{"compound": "Ni15GaSi4", "space_group": "No. 123", "method": "r2SCAN", "resistivity times mean free path along worst axis [×10⁻¹⁶ Ω m²]": 38.6, "spin polarisation of current [%]": 15}